First-principles data

| formula | space group | theory | cell volume [Å³] | number of atoms in the cell |
|---|---|---|---|---|
| Ge | No. 194 | PET-OMat-S (machine-learned potential) | 77.54 | 4 |